NaNiF3 in Cmcm; r2SCAN+U; mean-field ordering temperature 40 K; Weiss constant θ -19 K [expt.: NaNiF3 (orthorhombic, Pnma): Curie-Weiss temperature = -280 K]
Ti<sub>8</sub>V<sub>2</sub>Fe in C2/m; r²SCAN; mean-field ordering temperature 1120 K; Weiss constant θ 1120 K; magnon bandwidth 489 meV
CaCuO<sub>2</sub> in Cmcm; r²SCAN; mean-field ordering temperature 493 K; Weiss constant θ -379 K; magnon bandwidth 456 meV